DFT (r2SCAN) gives Cs2F6LaLi (Fm-3m) a splitting of the top two valence bands of 0.00 eV. hybrid DFT (HSE06) gives InSSc2 (R-3m) (uniaxially strained by +1.5% along [1-100]) a V/N of 20.9 Å^3/atom. r2SCAN+rVV10 predicts that InSn3Te4 (P4/mmm) has a density of 6.52 g cm⁻³, a signed distance to the hull of all other phases (positive above) of 20 meV atom⁻¹, a cohesive energy (E_coh) of 3.19 eV per atom and a DOS at the Fermi level of 0.19 per eV per atom. DFT (r2SCAN) predicts that CuInSe3Zr (P21/m) has a Cu 3d electron count per atom (filled states) of 9.7, a Cu 3d-band center vs. VBM (occupied states) of -2.63 eV, an In 5s electron count per atom (filled states) of 1.8, an In 5s-band center vs. VBM (occupied states) of -3.59 eV, an In 5p electron count per atom (filled states) of 1.0 and a Zr 4d electron count per atom (filled states) of 2.7. DFT (r2SCAN) gives ZrPt9Ga2 (P4/mmm) an electric field gradient Vzz at Zr of 0.11 ×10²¹ V/m², an asymmetry parameter of the electric field gradient at Zr of 0.00, an abs(CQ) for Zr of 0.463 MHz, a highest-frequency Zr NQR line of 0.139 MHz, an electric field gradient Vzz at Ga of 0.06 ×10²¹ V/m² and an asymmetry parameter of the electric field gradient at Ga of 0.00. DD-RSH-CAM gives a Hg-site vacancy (V_Hg) in Cd2HgSeTe2 (Cmc21) a trap depth Ec − Et (0/2+) of 1.05 eV, a trap level Et − Ev (2−/0) of 0.69 eV and a trap depth Ec − Et (2−/0) of 0.66 eV. DFT (PBEsol) predicts that AsMgPd (I4/mmm) has a magnetic moment per atom of 0.00 μB per atom. DFT (r2SCAN) gives the (01-15) Ge2Nb2Ru3 surface (R3m) (outermost layer Ge, subsurface Ru and Nb) a workfunction of 4.47 eV. r2SCAN+rVV10 gives Se4TaW (P-6m2) an a-axis length of 3.382 Å and a c of 13.05 Å. r2SCAN+rVV10 predicts that LiSbSr (Pnma) has a max. principal κL (300 K, BTE, r2SCAN) of 4.33 W/(m K). DFT (PBEsol) predicts that Y2O2S (C2/c) (on the lattice of Bi2O2S) has a frequency of the lowest Γ-point optical mode (negative values denote imaginary frequencies) of -44.17 1/cm, an average ε∞ of 5.576 and an isotropically averaged refractive index n(λ → ∞) of 2.361. Measurements on unstrained Y2O2S (P-3m1) find a refractive index of 2.16. DFT (r2SCAN) gives Eu2FKO10Si4 (P21/c) a Si 3p electron count per atom (filled states) of 0.8, a Si 3p-band center vs. VBM (occupied states) of -9.30 eV, an O 2p electron count per atom (filled states) of 4.7, an O 2p-band center vs. VBM (occupied states) of -7.40 eV, a F 2p electron count per atom (filled states) of 5.6 and a F 2p-band center vs. VBM (occupied states) of -6.91 eV. DFT (r2SCAN) predicts that Li3BS3 (Pnma) has a 1D u_rms(Li) at 0 K of 0.098 Å, a 1D u_rms(B) at 0 K of 0.064 Å and a 1D u_rms(S) at 0 K of 0.060 Å. DFT (r2SCAN) predicts that body-centered cubic sodium ((111) in-plane biaxial strain of -2.25%) has a calculated VBM–CBM gap of 0.00 eV. In experiments on unstrained Na (bcc, Im-3m), the band gap is 0 eV (a metal, no gap). r2SCAN+U gives Ag4F8Fe (C2/m) an average Bader volume of Ag of 19.0 Å3, an average Bader volume of Fe of 7.1 Å3 and an average Bader volume of F of 14.5 Å3. r2SCAN+U predicts that FeMg2O6Te (P1) has a stiffness matrix element C44 of 54.9 GPa, a stiffness matrix element C55 of 64.0 GPa, a stiffness matrix element C66 of 79.5 GPa, a stiffness matrix element C14 of -0.6 GPa, a stiffness matrix element C15 of 9.1 GPa and a stiffness matrix element C16 of 3.2 GPa. r2SCAN+rVV10 gives Cs2GeS4 (C2/m) (at 300 K) a lattice thermal conductivity of 0.72 W/(m K), an isotopically pure lattice thermal conductivity of 0.73 W/(m K), a κph with boundary scattering for 100 nm grains of 0.58 W/(m K), a thermal diffusivity due to phonons of 0.60 mm²/s, a CV of 1.20 MJ/(m³ K) and a heat-capacity-weighted anharmonic phonon linewidth as a percentage of frequency of 4.3. r2SCAN+D3(BJ) predicts that the (10-11) calcium nitride surface (P-3m1) (17.8 Å thick layer) has a conduction band minimum below the vacuum level of 1.33 eV. DFT (r2SCAN) predicts that AgF8K2Pb (P-1) has a magnetic moment per atom of 0.08 μB per atom. r2SCAN and r2SCAN+rVV10 gives yttrium chloride (C2/m) a high-frequency dielectric constant of 2.83, an ε_ion of 2.59, a RI of 1.68, a birefringence of 0.081, a reflectance R (hν < Eg) of 0.065 and an electronic contribution to the polarizability of 10.8 Å³ per formula unit. DFT (LDA) gives CV2 (P-3m1) (uniaxial ε_[0001] = +2.4%, ε⊥ = 0) a calculated VBM–CBM gap of 0.00 eV. When unstrained VC0.5 (alloy, orthorhombic, Pbcn) is measured, the band gap is 0 eV (a metal, no gap). DFT (r2SCAN) predicts that the (10-11) surface of ternary skutterudite Rh2Ge3Se3 (R-3) (ending in half a plane of Ge2Se2 over GeSe2, Ge, 4 Rh, Ge, GeSe2, Ge2Se2 and GeSe2, from the bulk band edges) has a VBM depth below vacuum of 4.94 eV. DFT (r2SCAN) predicts that the (110) Ag3Au2Cu2 surface (Cmmm) (12.0 Å thick layer) has a γ_surf of 1.19 J m-2. DFT (r2SCAN) gives DyCoIn5 (P4/mmm) a stiffness matrix element C11 of 139 GPa, a stiffness matrix element C12 of 43.9 GPa, a stiffness matrix element C13 of 49.3 GPa, a stiffness matrix element C33 of 138 GPa, a stiffness matrix element C44 of 36.7 GPa and a stiffness matrix element C66 of 45.6 GPa.